Simulation summary

crystal & symmetry & case & theory & remark & result \\
\hline
Ni₂AgS₄ & P2/m, No. 10 & at 6 GPa & PBEsol+DMFT & - & coefficient of the T-linear term in the electronic heat capacity 5.747 mJ/(mol K²) \\
MoW₃ & Immm, No. 71 & (010)-plane biaxial strain: -2% & PBEsol+DMFT & - & coefficient of the T-linear term in the electronic heat capacity 4.576 mJ/(mol K²) \\
Ni₆AlGaSi₄ & P6/mmm, No. 191 & - & PBEsol+DMFT & - & coefficient of the T-linear term in the electronic heat capacity 8.65 mJ/(mol K²) \\
Y₂Ni₄PdAs₃ & P-4m2, No. 115 & - & r²SCAN & - & E_above_hull 60 meV per atom; cohesive energy (E_coh) 4.75 eV per atom; D(E_F) 0.54 per eV per atom; bare Sommerfeld coefficient 12.6 mJ/(mol K²); density 7.82 g/cm^3 \\
Ti₂VIn & P4/mmm, No. 123 & - & PBEsol+DMFT at 600 K with a fixed double counting & - & relative DMFT spectral weight of the magnetic ions at the poorer gap edge (taken as 0 for no gap or a gap set by a wide band) 0.00 %; electronic heat capacity coefficient by DMFT 14.72 mJ/(mol K²) \\
Ti4GaC3 & P63/mmc & - & r2SCAN, quasi-harmonic to first order, at constant pressure, with the electrons' part, if any & - & r2SCAN isobaric heat capacity at 300 K 150.4 J/(mol K) \\
RbCO2N5 & Cc & - & r²SCAN & - & vibrational contribution to the entropy at 50 K 36.9 J/(mol K); vibrational contribution to the entropy at 100 K 82.8 J/(mol K); vibrational contribution to the entropy at 200 K 144.9 J/(mol K); vibrational contribution to the entropy at 298 K 190.8 J/(mol K); vibrational contribution to the entropy at 600 K 296.1 J/(mol K); vibrational contribution to the entropy at 1000 K 393.3 J/(mol K) \\
Sr₂PdAg₃Ga₄ & P-4m2, No. 115 & - & r²SCAN & - & E_above_hull 64 meV per atom; cohesive energy (E_coh) 3.18 eV per atom; D(E_F) 0.50 per eV per atom; bare Sommerfeld coefficient 11.9 mJ/(mol K²); density 6.87 g/cm^3 \\
SrPd3O4 & Pm-3n & element: Sr & harmonic phonons in HSE06 (as a correction to r2SCAN's) & - & upper-to-lower edge frequency ratio of the lowest phonon band gap (HSE06, 1 if no gap) 1.22; E_ZPE from HSE06 phonons 60.7 meV per atom; lattice vibrational entropy at 298 K from HSE06 harmonic phonons 163.2 J/(mol K); heat capacity at 298 K in the harmonic approximation (HSE06) 158.4 J/(mol K); mean vibration frequency ⟨ω⟩ of strontium atoms at the HSE06 level 169 cm^-1; HSE06 mean force constant of Sr 165 N/m \\
amorphous Sn63Ge27Zn10 oxide & - & - & r2SCAN+rVV10 & a learned potential made the glass & vibrational entropy at 300 K 2.37 k_B per atom; zero-point energy per atom 70.8 meV per atom \\
SrYCuS₃ & P2₁/m, No. 11 & - & r²SCAN & - & C_V,m at 50 K 40.2 J/(mol K); C_V,m at 100 K 90.0 J/(mol K); C_V,m at 200 K 128.4 J/(mol K); C_V,m at 298 K 139.2 J/(mol K); C_V,m at 600 K 147.0 J/(mol K); C_V,m at 1000 K 148.8 J/(mol K) \\
NbCr3C4 & Fmm2 & - & PBEsol+DMFT & - & coefficient of the T-linear term in the electronic heat capacity 9.864 mJ/(mol K²) \\
Hf₂AlB₆ & P6/mmm, No. 191 & - & r²SCAN & - & E_above_hull 75 meV per atom; cohesive energy (E_coh) 6.60 eV per atom; D(E_F) 0.15 per eV per atom; bare Sommerfeld coefficient 3.15 mJ/(mol K²); density 8.78 g/cm^3; formation energy with SOC -0.659 eV per atom \\
FeTiIrO6 & P-31c & - & r2SCAN+U & - & E_above_hull 97 meV per atom; D(E_F) 0.31 per eV per atom; bare Sommerfeld coefficient 6.48 mJ/(mol K²); density 6.92 g/cm^3; formation energy with SOC -1.852 eV per atom \\
ScNbCo₄ & F-43m, No. 216 & +2% biaxial strain in (110), no Poisson relaxation & PBEsol+DMFT & - & coefficient of the T-linear term in the electronic heat capacity 27.084 mJ/(mol K²) \\
AgCr4SnSe8 & F-43m & - & r²SCAN & - & E_above_hull 5 meV per atom; cohesive energy (E_coh) 3.58 eV per atom; D(E_F) 0.27 per eV per atom; bare Sommerfeld coefficient 8.8 mJ/(mol K²); density 5.55 g/cm^3; formation energy with SOC -0.694 eV per atom \\